DFT results

Compound & Space group & Functional & Remark & Result \\
\hline
TiTa8 & I4/mmm & r2SCAN+rVV10 & - & cell volume V (18 atoms) 319.7 Å³ \\
La2AlAs3 & P-6m2, no. 187 & PET-MAD-S 1.6 (machine-learned potential) & - & unit cell volume 156.9 Å³; number of formula units Z 1; volume per atom 26.15 Å³ \\
YZn & Cmcm, no. 63 & PET-OMat-S (machine-learned potential) & - & volume of the conventional unit cell (Z = 4) 187.7 Å³; volume per atom 23.46 Å³ \\
Ti2WAl3 & Cmmm & AM05 & - & unit-cell volume (Z = 2) 185.0 Å³ \\
ZrOsSi & Ima2, no. 46 & DFT (PBE) & - & conventional cell volume (Z = 12) 578.2 Å³; volume per atom 16.06 Å³ \\
YHfSb & P4/nmm, no. 129 & r2SCAN+SOC & - & unit cell volume 150.0 Å³; number of atoms in the cell 6 \\
Zr3ZnO & Cmcm, no. 63 & r2SCAN+rVV10 & - & volume of the conventional unit cell (Z = 4) 335.8 Å³ \\
L12-ordered Pt3Ni & - & MACE-MPA-0 (machine-learned potential) & - & conventional cell volume 58.49 Å³; number of formula units Z 1 \\
Na4Ni5Pd & Cm & r2SCAN meta-GGA & doubtful & unit cell volume (20 atoms) 355.5 Å³; volume per atom 17.77 Å³ \\
NbO2 & P-1, no. 2 & r2SCAN meta-GGA & - & volume of the unit cell (9 atoms) 114.7 Å³ \\
AgMgGaTe3 & I-42d, no. 122 & r2SCAN+rVV10 & - & unit-cell volume (Z = 8) 1496 Å³; volume per atom 31.17 Å³ \\
Rh2CoNiAl4 & P4/mmm & r2SCAN meta-GGA & - & volume of the conventional unit cell 99.06 Å³; number of atoms in the cell 8; volume per atom 12.38 Å³ \\
SrB6 & Pm-3m & DFT (PBEsol) & - & unit-cell volume 72.59 Å³; number of formula units Z 1 \\
CsBa2SiO4F & I4/mcm, no. 140 & r2SCAN meta-GGA & - & cell volume (Z = 4) 632.5 Å³ \\
calcite-type ZnCO3 & - & PET-MAD (a learned potential that was trained on r2SCAN), at its own relaxed structure and not DFT's & - & unit cell volume (hexagonal axes) 280.2 Å³; number of atoms in the cell 30 \\
HfRhCuAl & F-43m, no. 216 & r2SCAN+SOC & - & unit-cell volume (Z = 4) 242.1 Å³ \\
CaNbO2S & P4/mmm, no. 123 & LAK & - & unit cell volume (Z = 1) 82.82 Å³ \\
TaAlRu3 & Cmcm, no. 63 & DFT (PBEsol) & - & unit cell volume 285.4 Å³; number of atoms in the cell 20; volume per atom 14.27 Å³ \\
TiSeS & P6_3mc, no. 186 & r2SCAN+rVV10 & - & unit cell volume 126.8 Å³; number of formula units Z 2 \\
thoreaulite (Ta2SnO6) & - & MACE-MPA-0 (machine-learned potential) & - & volume of the conventional unit cell 483.4 Å³; number of atoms in the cell 36 \\
Ge3SiO8 & R-3, no. 148 & DFT (PBEsol) & - & unit cell volume (hexagonal axes) 301.0 Å³; number of formula units Z 3; volume per atom 8.360 Å³ \\
α-V2O5 & Pmmn, no. 59 & DFT (PBEsol) & - & unit cell volume (14 atoms) 175.1 Å³ \\
YZr2Zn & P4mm, no. 99 & r2SCAN meta-GGA & - & cell volume (4 atoms) 92.37 Å³ \\
Rb2ZrAs2 & Ibam, no. 72 & r2SCAN meta-GGA & - & conventional cell volume (20 atoms) 743.4 Å³ \\
TaNbAsP3 & P1, no. 1 & HISS & - & conventional cell volume 96.87 Å³; number of formula units Z 1; volume per atom 16.14 Å³ \\
CaCu5-type ThNi5 & - & DFT (PBEsol) & - & unit cell volume 80.84 Å³; number of atoms in the cell 6 \\
Mg3CdSe4 & P-43m & DFT-LDA & - & conventional cell volume 206.1 Å³; number of atoms in the cell 8 \\
KLiCu2Br4 & I222 & DFT (PBEsol) & - & conventional cell volume 422.6 Å³; number of atoms in the cell 16; volume per atom 26.42 Å³ \\
Hf2V3W4 & Immm, no. 71 & DFT (PBEsol) & - & unit cell volume 284.3 Å³; number of atoms in the cell 18 \\
TaRh & Cmcm, no. 63 & PET-MAD-S 1.6 (machine-learned potential) & - & conventional cell volume (8 atoms) 127.5 Å³ \\
CsBa7Ir12O36(O2) & R3, no. 146 & r2SCAN meta-GGA & - & cell volume (hexagonal axes, 174 atoms) 2553 Å³ \\
InAlSb2 & P3m1, no. 156 & DFT (PBE) & - & unit-cell volume 132.8 Å³; number of formula units Z 1 \\